Computed values

Q: What does the study of a defect in HSE06 (with r2SCAN's lattice and size correction) give for a Mn substitutional on Zn in Mg3ZnO4 in Pm-3m?
A: The defect's donor level by HSE06, below the conduction-band bottom is 2.28 eV and the defect's deepest level by HSE06, from the nearer band edge is 1.93 eV.

Q: What does r2SCAN meta-GGA give for La2Zn in C2/m?
A: The width of hyperbolic range is 0.00 eV and the mean interband ε2 from 800 to 2500 nm is 60.

As measured, PbI2 (hexagonal, P-3m1) has a band gap of 2.3 eV (300 K, direct).
Task: estimate the PBEsol+SOC result for PbI2 in Pnma.
Answer: calculated band gap 1.55 eV

Task: estimate the r2SCAN with HSE06 band edges result for F on O's site in BaPdTeO6 in P312.
Answer: emission width at 300 K (hole capture at charge 0) 0.56 eV

Q: What does G₀W₀@r2SCAN give for SrNiGe2 in Cmcm?
A: The lifetime of electrons at 2 eV by G0W0 is 6.7 fs, the inelastic mean free path of electrons at 2 eV by G0W0 is 4.5 nm, the inelastic mean free path of electrons at 5 eV by G0W0 is 1.5 nm, the lifetime of holes at 2 eV by G0W0 is 4.0 fs and the inelastic mean free path of holes at 2 eV by G0W0 is 0.5 nm.

Q: What does HSE06 + SOC give for GaN/In0.1875Al0.375Ga0.4375N on GaN(10−10)?
A: The electron barrier from the first layer into the second is -0.102 eV, the calculated first layer's gap is 3.22 eV and the calculated second layer's gap is 3.22 eV.

Q: What does HSE06 hybrid DFT give for In3Al2Ga2P2As5 in Cm?
A: The calculated band gap is 1.47 eV.

Q: What does HSE06 hybrid DFT give for MgNdNi2P2 in P-3m1?
A: The magnetic moment is 0.55 μB per atom.

Task: estimate the HSE06 hybrid DFT result for MnP-type nickel monogermanide.
Answer: lowest optical phonon at the zone centre (negative if imaginary) 108.5 cm⁻¹

Task: estimate the HSE06 hybrid DFT result for SnN2F2 in Cm.
Answer: calculated band gap 4.09 eV

Q: What does r2SCAN meta-GGA give for YSc2MgN in P4/mmm?
A: The interband ε2 (0.5 eV) is 20, the interband ε2 (0.75 eV) is 21, the interband ε2 (1 eV) is 20, the interband ε2 (1.25 eV) is 17, the interband ε2 (1.5 eV) is 15 and the interband ε2 (2 eV) is 15.

Task: estimate the r2SCAN+rVV10 shifted to the HSE06 gap result for C2H10CeCl3O3 in P-1.
Answer: refractive index at 589 nm (at 39° from c) 1.55, refractive index at 589 nm (at 8° from a) 1.58 and refractive index at 589 nm (at 17° from b) 1.61

Task: estimate the r2SCAN meta-GGA result for La2Pt4CuAs3 in P-4m2.
Answer: electrons per atom (filled shells, Cu 3d) 9.7, band centre from the Fermi level (filled shells, Cu 3d) -2.75 eV, electrons per atom (filled shells, As 4s) 1.6, band centre from the Fermi level (filled shells, As 4s) -12.10 eV, electrons per atom (filled shells, As 4p) 3.5 and band centre from the Fermi level (filled shells, As 4p) -4.57 eV

Q: What does r2SCAN meta-GGA give for EuYbH2Br2 in P4mm?
A: The energy above hull is 17 meV/atom, the cohesive energy is 3.43 eV/atom, the density is 6.67 g/cm³ and the formation energy with spin-orbit coupling is -1.484 eV/atom.

Q: What does r2SCAN meta-GGA give for MnAg2Au8 in C2/m?
A: The states at the Fermi level per eV per atom of its element (Mn 3d) is 0.28, the states at the Fermi level per eV per atom of its element (Ag 4d) is 0.048 and the states at the Fermi level per eV per atom of its element (Au 5d) is 0.073.

Q: What does r2SCAN+U give for 9R-barium manganese trioxide in R-3m (temperature: 300 K)?
A: The frequency below which heat is carried (50%) is 61 cm-1 and the frequency below which heat is carried (90%) is 310 cm-1.